Calculated properties

Within LDA (VWN), tetragonal PbCd4S5 in I4/mmm is found to have a density of states within about 0.2 eV of the Fermi level of 0.089 states/eV per atom.

Within DFT-HSE06, tetragonal Zr2AgAl in P4/mmm (+0.5% [110] uniaxial strain) (remark: doubtful: the average over energy may be far from the value at the Fermi level itself, and can even change the other way) is found to have a density of states within about 0.2 eV of the Fermi level of 0.626 states/eV per atom.

hexagonal Y3PtIn3Sn2 in P-62m was studied in rev-vdW-DF2, where its density of states within about 0.2 eV of the Fermi level equals 0.583 states/eV per atom.

hexagonal HgP2 in P63/mmc (at 4 GPa) was studied in HSE06+D3(BJ), where its density of states within about 0.2 eV of the Fermi level equals 0.138 states/eV per atom.

Within DFT-r2SCAN, orthorhombic TiNb6Au in Amm2 is found to have a density of states within about 0.2 eV of the Fermi level of 0.832 states/eV per atom.

Within DFT-r2SCAN, LaZnGa in Imm2 is found to have a density of states within about 0.2 eV of the Fermi level of 0.479 states/eV per atom.

hexagonal Sr2NiCu(10-10) in P63/mmc (t_film = 10.8 Å) was studied in vdW-DF3-opt2, where its density of states within about 0.2 eV of the Fermi level equals 0.622 states/eV per atom.

orthorhombic Ag2CdPbS2Se2 in Fmm2 was studied in DFT-r2SCAN, where its density of states within about 0.2 eV of the Fermi level equals 0.091 states/eV per atom.